Simulation summary

| compound | space group | theory | result |
|---|---|---|---|
| orthorhombic PtMn₂O₆ | Pbcn, #60 | r²SCAN+U | unit cell volume 347.4 Å³; number of formula units Z 4 |
| orthorhombic PdScGe | Pnma, #62 | r2SCAN meta-GGA | unit cell volume (12 atoms) 206.8 Å³ |
| orthorhombic Ga₅Cu₂Ba | Immm, #71 | r2SCAN meta-GGA | unit cell volume 299.2 Å³; number of formula units Z 2 |
| FeNi5 | C2/m | r2SCAN meta-GGA | unit cell volume (Z = 2) 128.6 Å³ |
| tetragonal Pd₂RhMg₃ | P4/mmm, #123 | r2SCAN meta-GGA | unit cell volume (6 atoms) 91.86 Å³ |
| BaAlAsPO8 | P3m1 | MACE-MPA-0 (machine-learned potential) | unit cell volume 178.4 Å³; number of atoms in the cell 12 |
| trigonal InScYN₃ | P3m1, #156 | DFT (PBEsol) | unit cell volume 75.98 Å³; number of atoms in the cell 6 |
| monoclinic GaSi₂Sb | Cc, #9 | r²SCAN+rVV10 | unit cell volume (16 atoms) 383.2 Å³ |
| orthorhombic ReCeB₂ | Pnma, #62 | r2SCAN meta-GGA | unit cell volume 208.6 Å³; number of formula units Z 4 |
| NdSF | Cmme | DFT (PBEsol) | unit cell volume 206.0 Å³; number of formula units Z 4 |
| orthorhombic Sn₃HfBa₆O₁₄ | Amm2, #38 | r2SCAN meta-GGA | unit cell volume (48 atoms) 745.7 Å³ |
| orthorhombic HfCuTlS₃ | Cmcm, #63 | r2SCAN meta-GGA | unit cell volume (Z = 4) 515.0 Å³ |
| tetragonal Sc₂SiSe | P4/mmm, #123 | DFT-LDA | unit cell volume 76.12 Å³; number of formula units Z 1 |
| TaWCo4 | F-43m | PET-OMat-S (machine-learned potential) | unit cell volume (24 atoms) 295.2 Å³; volume per atom 12.30 Å³ |
| BaS9 | C2 | r2SCAN meta-GGA | unit cell volume 596.2 Å³; number of formula units Z 2 |
| α-VBiPbO₅ | - | r2SCAN meta-GGA | unit cell volume 258.6 Å³; number of atoms in the cell 16 |
| HfTiFe3P2 | R3m | vdW-DF3-opt2 | unit cell volume (hexagonal axes, Z = 3) 263.7 Å³; volume per atom 12.56 Å³ |
| trigonal lanthanum titanium trioxide | P3m1, #156 | r2SCAN meta-GGA | unit cell volume (5 atoms) 66.26 Å³ |
| LaRu2Ga2H | P4/mmm | r2SCAN meta-GGA | unit cell volume 94.32 Å³; number of atoms in the cell 6 |
| orthorhombic Sn₂Zr | Fddd, #70 | r²SCAN+rVV10 | unit cell volume 540.2 Å³; number of formula units Z 8 |
| rhombohedral ordered Cd₀.₄Zn₀.₆S₀.₆Se₀.₄ | R3m, #160 | HSE06 hybrid DFT | unit cell volume (hexagonal axes, 30 atoms) 700.2 Å³ |
| orthorhombic GaInAl₂AsSb₃ | Amm2, #38 | r2SCAN meta-GGA | unit cell volume 465.2 Å³; number of formula units Z 2; volume per atom 29.07 Å³ |
| orthorhombic Nb₄CN₃ | Cmmm, #65 | DFT (PBEsol) | unit cell volume (Z = 2) 174.3 Å³ |
| monoclinic Ru₂PdPtSi₄ | Pm, #6 | MACE-MPA-0 (machine-learned potential) | unit cell volume 115.3 Å³; number of formula units Z 1 |
| In3GaP2As2 | R3m | vdW-DF-C09 | unit cell volume (hexagonal axes) 1255 Å³; number of atoms in the cell 48 |
| hexagonal NbKS₂ | P6₃/mmc, #194 | PET-MAD-S 1.6 (machine-learned potential) | unit cell volume (8 atoms) 161.4 Å³ |
| cotunnite-type stannous chloride | Pnma, #62 | BEEF-vdW | unit cell volume (12 atoms) 372.6 Å³ |
| orthorhombic HgLi₂Cl₄ | Imma, #74 | r²SCAN+rVV10 | unit cell volume (28 atoms) 603.7 Å³ |
| rhombohedral silver bifluoride | R3̄m, #166 | r2SCAN meta-GGA | unit cell volume (hexagonal axes) 167.7 Å³; number of atoms in the cell 12 |
| orthorhombic sodium hydroxide | Cmcm, #63 | r2SCAN meta-GGA | unit cell volume (12 atoms) 114.5 Å³ |
| tetragonal Ag₂RuSc₃ | P4/mmm, #123 | r2SCAN meta-GGA | unit cell volume (Z = 1) 111.9 Å³ |
| monoclinic ZrHfMg₂N₄ | P2/m, #10 | rev-vdW-DF2 | unit cell volume 91.68 Å³; number of formula units Z 1 |